1. ScLaInSn [F-43m, no. 216]: HSE06 frequency of the lowest Γ-point optical mode (negative values denote imaginary frequencies) 97.27 cm^-1
2. Zr3Ni [P4/mmm, no. 123]: rev-vdW-DF2 frequency of the lowest Γ-point optical mode (negative values denote imaginary frequencies) 105.2 cm^-1
3. Cu2ZrTe3 [C2/m, no. 12], at 2 gigapascals: PBEsol frequency of the lowest Γ-point optical mode (negative values denote imaginary frequencies) 41.76 cm^-1
4. Ca4PCl5 [C2/m, no. 12]: HSE06 frequency of the lowest Γ-point optical mode (negative values denote imaginary frequencies) 60.92 cm^-1
5. HfNiCuSi2 [I-4m2, no. 119]: SevenNet-0 (machine-learned potential) frequency of the lowest Γ-point optical mode (negative values denote imaginary frequencies) 95.23 cm^-1
6. Pt2AgCu5 [P4/mmm, no. 123]: EAM (force field) frequency of the lowest Γ-point optical mode (negative values denote imaginary frequencies) 81.58 cm^-1
7. Al6MoWCo4 [I4/mmm], on the lattice of Ti6MoWCo4: PET-OMat-S (machine-learned potential) frequency of the lowest Γ-point optical mode (negative values denote imaginary frequencies) -131.8 cm^-1
8. ZrTa2VSi2 [Cm, no. 8]: PBEsol frequency of the lowest Γ-point optical mode (negative values denote imaginary frequencies) 113.8 cm^-1, e-ph coupling constant 0.479, electronic mean free path at room temperature 3.325 nm
9. TiZn2Si [P4/mmm, no. 123], ε_biax = +1% in the (001) plane: HSEsol frequency of the lowest Γ-point optical mode (negative values denote imaginary frequencies) 159.6 cm^-1
10. NaLa2TaS4O2 [P1, no. 1]: r2SCAN frequency of the lowest Γ-point optical mode (negative values denote imaginary frequencies) 65.24 cm^-1, mean electronic dielectric constant ε_∞ 5.813, static refractive index n(0) averaged over directions 2.411
11. Ga4NP3 [R3m, no. 160]: r2SCAN frequency of the lowest Γ-point optical mode (negative values denote imaginary frequencies) 68.36 cm^-1
12. TaW3Mo4 [Pmmm, no. 47], ε_biax = -1.5% in the (100) plane: r2SCAN frequency of the lowest Γ-point optical mode (negative values denote imaginary frequencies) 101.4 cm^-1